DFT results

formula  space group  case  method  remark  result  observed
BaY2O2  I4/mmm  -  r²SCAN+rVV10  -  elastic constant (C11) 86.2 GPa; elastic constant (C12) 14.7 GPa; elastic constant (C13) 17.6 GPa; elastic constant (C33) 57.1 GPa; elastic constant (C44) 7.4 GPa; elastic constant (C66) 44.2 GPa  -
Cs2KPuO5  Immm, no. 71  -  r²SCAN shifted to the HSE06 gap  -  refractive index at 589 nm (along a) 2.05; refractive index at 589 nm (along b) 1.99; refractive index at 589 nm (along c) 2.03  -
ordered Mg0.5Zn0.5Se (10-14)  R3m, no. 160  terminated by a half-occupied layer of MgZn over 2 Se, from the bulk band edges  HSE06  -  surface ionization energy 6.32 eV  -
Ti4MnRu3  P4/mmm, no. 123  -  r2SCAN  -  net magnetic moment 0.13 μB/atom  -
Sr2N  R-3m, no. 166  -  r²SCAN+rVV10  -  interband ε2 (0.5 eV) 0.00; interband ε2 (0.75 eV) 0.00; interband ε2 (1 eV) 0.00; interband ε2 (1.25 eV) 0.00; interband ε2 (1.5 eV) 0.68; interband ε2 (2 eV) 3.7  -
orthorhombic InS  -  -  HSE06  -  computed band gap 1.80 eV  band gap 1.9 eV (orthorhombic)
YNbGa  P4/nmm, no. 129  -  PBEsol  -  lowest optical phonon at the zone centre (negative if imaginary) 92.12 cm⁻¹; resistivity from phonons at 300 K (in the basal plane) 25.37 μΩ cm; resistivity from phonons at 300 K (along c) 82.35 μΩ cm; electron-phonon coupling constant λ 0.348; electrons' mean free path at 300 K 5.593 nm  -
YPt2GeSi  P4/nmm, no. 129  -  r2SCAN  -  resistivity times mean free path along worst axis 28.2 ×10⁻¹⁶ Ω m²  -
InAl2NP2  I-4m2, no. 119  -  LDA  doubtful: it includes the strain energy of another functional's geometry  formation energy -0.55 eV/atom  -
La2Pd4Ga3Sb  P-4m2, no. 115  -  r2SCAN  -  mean Bader basin volume (La) 22.4 Å³; mean Bader basin volume (Pd) 21.8 Å³; mean Bader basin volume (Ga) 16.4 Å³; mean Bader basin volume (Sb) 23.2 Å³  -
CrBr3  R-3, no. 148  -  r²SCAN + spin-orbit coupling  -  orbital moments (spins along c, Br) 0.004 μB; orbital moments (spins along a, Cr) 0.013 μB; orbital moments (spins along a, Br) 0.004 μB  -
CuPt3O6  Cmmm, no. 65  -  r²SCAN+U  -  site moments (Cu) 0.62 μB  -
ordered GeTe0.25Se0.75  R3m, no. 160  -  r²SCAN+rVV10  -  shear modulus 23 GPa; Young's modulus 58 GPa  -
Sc3Ir2Zn  Cmmm, no. 65  -  r2SCAN  -  states at the Fermi level 0.52 per eV per atom  -
RhIrTaO6  P42nm, no. 102  -  r2SCAN  -  electrons per atom (filled shells, O 2p) 4.9; band centre from the Fermi level (filled shells, O 2p) -4.96 eV  -
Cs5AgBr4  I4/mmm  -  r²SCAN+rVV10  -  field gradient Vzz (Ag) 0.11 ×10²¹ V/m²; field gradient's asymmetry (Ag) 0.00  -
Cu2NiSiS4  Fmm2  -  r2SCAN  -  mean phonon frequency (Cu) 128 cm-1; mean phonon frequency (Ni) 160 cm-1; mean phonon frequency (Si) 368 cm-1; mean phonon frequency (S) 286 cm-1  -
Ti3SnO8  P2  -  r²SCANh  -  volume 10.5 Å³/atom  -
La2O2(SeO4)  C2/c, no. 15  -  r2SCAN  without LO-TO splitting  highest zone-center phonon frequency 883 cm-1  -
Tl2SrSnCl6  R3, no. 146  -  r²SCAN+rVV10  -  electrons per atom (filled shells, Tl 6s) 2.0; band centre from the valence band top (filled shells, Tl 6s) -3.47 eV; electrons per atom (filled shells, Tl 6p) 0.7; electrons per atom (filled shells, Sn 5s) 1.9; band centre from the valence band top (filled shells, Sn 5s) -4.27 eV; electrons per atom (filled shells, Sn 5p) 1.3  -
Sc39N34  P-3m1, no. 164  -  r2SCAN  -  net magnetic moment 0.00 μB/atom  -
PdGeTeS2  C2/m, no. 12  -  r²SCAN+rVV10  -  isochoric specific heat at 298 K 0.307 J/(g K)  -
CuAl2Si2O7F2  Pnma  -  r²SCAN+U  -  largest spin moment within a sphere 0.74 μB; best other order less best altermagnet 0.0 meV per magnetic atom  -
ZrTiRh  Imma, no. 74  -  r2SCAN  -  reflectance (450 nm) 53 %; reflectance (550 nm) 58 %; reflectance (633 nm) 58 %; reflectance (650 nm) 59 %  -
MoNi  Pmma, no. 51  +4.5% shear strain between [001] and [100]  PET-MAD-S 1.6 (machine-learned potential)  -  energy relative to the unstrained cell 8.471 meV/atom; shear stress 4.705 GPa  -
Mg2CdZnSe4 (001)  I-42m, no. 121  terminated by a half-occupied layer of Mg over 2 Se, from the bulk band edges  HSE06  -  surface electron affinity 5.02 eV  -
Pd2Ni3In3  P-62m, no. 189  -  PBEsol  -  lowest optical phonon at the zone centre (negative if imaginary) 57.37 cm⁻¹  -
ZnMnSi2O6  C2/c  -  r²SCAN+U and HSE06  -  electronic permittivity 2.92; ionic permittivity 4.49; refractive index 1.71; birefringence 0.044; reflectance below the gap 0.069; electronic polarisability 10.8 Å³ per formula unit  -
hexagonal Laves phase WBe2  -  -  r2SCAN  -  formation energy -0.32 eV/atom  -
TaNb2S6  C2/m  -  r²SCAN+rVV10  -  states at the Fermi level 0.41 per eV per atom  -
ZnInGaO4  R3m  Sb on In's site, in the growth that favours it most  r²SCAN with HSE06 band edges  further charges may be stable  formation energy with Fermi level in mid gap -1.59 eV  -
thiospinel Co2MnS4  -  -  r2SCAN  -  density 4.46 g/cm³; cohesive energy 4.18 eV/atom  -